Simulation summary

| Formula | Space group | Method | Average DOS within approximately ±0.2 eV of the Fermi level [states/eV per atom] |
|---|---|---|---|
| Ti2Rh2Co2ZnAl | P-4m2 | PBEsol+SOC | 0.624 |